First-principles data

formula	space group	method	remark	energy of mixing from CaMoO4 and CaWO4 in the I41/a structure [meV/atom]
ordered CaMo$_{0.5}$W$_{0.5}$O$_4$	I$\bar{4}$	RPBE	doubtful: it includes the strain energy of another functional's geometry	0.132